First-principles data

We ran r2SCAN+SOC on NaBaLaBr6 [P-31c] and found that its valence-band spin splitting is 0.00 meV, its valence-band spin-splitting coefficient α is 0.00 eV Å, its conduction-band spin splitting is 0.00 meV and its spin-splitting strength α in the conduction band is 0.00 eV Å.

We ran r2SCAN+SOC on vanadium(V) oxide [No. 62] and found that its valence-band spin splitting is 0.00 meV, its valence-band spin-splitting coefficient α is 0.00 eV Å, its conduction-band spin splitting is 0.00 meV and its spin-splitting strength α in the conduction band is 0.00 eV Å.

We ran r2SCAN+SOC on Rb4Y3ScS8 [No. 166] and found that its valence-band spin splitting is 0.00 meV, its valence-band spin-splitting coefficient α is 0.00 eV Å, its conduction-band spin splitting is 0.00 meV and its spin-splitting strength α in the conduction band is 0.00 eV Å.

When calcium metasilicate [No. 11] is calculated with r2SCAN+SOC, the valence-band spin splitting is 0.00 meV, the valence-band spin-splitting coefficient α is 0.00 eV Å, the conduction-band spin splitting is 0.00 meV and the spin-splitting strength α in the conduction band is 0.00 eV Å.